Ba3SiO5 (space group I4/mcm) by r2SCAN+rVV10 -> unit cell volume 591.5 Å³, number of atoms in the cell 36
Ge5Si (space group P21/m) by r2SCAN+SOC -> unit cell volume 267.6 Å³, number of formula units Z 2, volume per atom 22.30 Å³